compound; space group; system; functional; remark; formation energy with Fermi level in mid gap [eV]
Ca6Bi2AsP; P21/c; La on Ca's site, site 4e at 0.25 0.69 0.05, in the growth that favours it most; r2SCAN+rVV10 with HSE06 band edges; further charges may be stable; 0.53
α-GaGeTe; -; F_Te, in the growth limit that most favours this defect; r2SCAN+rVV10 with HSE06 band edges; further charges may be stable; 1.43
C22H8F8; P-1; F vacancy, site 2i at 0.49 0.99 0.35, in the growth that favours it most; r2SCAN+rVV10 with HSE06 band edges; -; 1.71
CsLiHgS2; Cmme, no. 67; S_i, in the growth limit that most favours this defect; r2SCAN+rVV10 with HSE06 band edges; -; 0.97